Calculated properties

Crystal	Symmetry	Case	expt.	Functional	Remark	Result
LaMg$_{6}$Ge$_{2}$	#123	-	-	DFT-r2SCAN	-	L* 86; CIE a* 1; colour coordinate b* 0.00; metric chroma C*$_{ab}$ 1
hR24-WB$_{3}$	#166	(10$\bar{1}$1)-oriented surface	-	DFT-r2SCAN	-	vacuum work function 6.00 eV
walstromite (BaCa$_{2}$Si$_{3}$O$_{9}$)	-	conduction electrons	-	HSE06 with spin–orbit coupling	-	Seebeck coefficient (1e+18 cm⁻³ doping, 300 K) -390 μV K⁻¹; Seebeck coefficient (1e+19 cm⁻³ doping, 300 K) -200 μV K⁻¹; Seebeck coefficient (1e+20 cm⁻³ doping, 300 K) -61 μV K⁻¹
SrAuGe	#187	-	-	DFT-r2SCAN	-	wavelength at the reflectance minimum 580 nm; reflectance at the dip 46 %
FeCoNi$_{2}$	#123	-	-	DFT-r2SCAN	-	ρ 8.87 g/cm^3; energy relative to competing phases 23 meV/atom; cohesive energy 4.78 eV atom⁻¹; Fermi-level density of states 0.59 per eV per atom
SrGe$_{4}$O$_{9}$	#150	-	-	DFT-r2SCAN	-	largest electro-optic tensor element r$_{ij}$ 0.67 pm/V; maximum n³r 3.83 pm/V; largest electro-optic n³r normalised to the permittivity along the field 0.35 pm/V
LaZn2Ge2	I4/mmm	-	-	DFT-r2SCAN	-	width of the hyperbolic frequency range 0.00 eV; ⟨ε$_{2}$^inter⟩ (800–2500 nm) 24
Nb$_{5}$Si$_{3}$	#140	-	formation enthalpy = -108 kcal/mol (298 K)	BEEF-vdW, with its ensemble's spread	-	formation energy per atom -0.69 eV atom⁻¹
Pr$_{3}$GeO$_{5}$(PO$_{4}$)	#14	-	-	DFT-r2SCAN	4f levels left out	hull distance 0.0 meV/atom; ρ 5.70 g/cm^3
UNi$_{4}$Sn	#216	-	-	DFT-r2SCAN	-	L* 79; CIE a* -1; colour coordinate b* -1; metric chroma C*$_{ab}$ 2
B2 ErZn	#221	-	-	DFT-r2SCAN	-	pressure coefficient of the highest-frequency mode 3.7 cm-1/GPa; Grüneisen parameter of the highest-frequency mode 1.90; minimum Grüneisen coefficient of vibrational modes with wavenumbers of at least 50 cm-1 1.9; elastic bulk modulus 70 GPa
Sc$_{4}$Ge$_{2}$O	#139	-	-	DFT-r2SCAN	-	a-axis thermal pressure coefficient at 300 K 2.4 MPa/K; temperature derivative of thermal pressure in the b direction at 300 K 2.4 MPa/K; thermal pressure slope ∂P$_{th}$/∂T along c at 300 K 6.4 MPa/K